With r2SCAN+SOC, we obtain for Mo2Rh3Ag3 [Amm2] a conventional cell volume of 246.1 Å³ and a number of formula units Z of 2. With r2SCAN meta-GGA, we obtain for LaCu2InO5 [Pc] a conventional cell volume of 964.1 Å³, a number of atoms in the cell of 72 and a volume per atom of 13.39 Å³. With r2SCAN meta-GGA, we obtain for Pb3SnSe4 [R-3m] a conventional cell volume (hexagonal axes, Z = 3) of 694.2 Å³. With AM05, we obtain for Mg2BiS [R-3m] a conventional cell volume (hexagonal axes, 12 atoms) of 270.2 Å³ and a volume per atom of 22.52 Å³.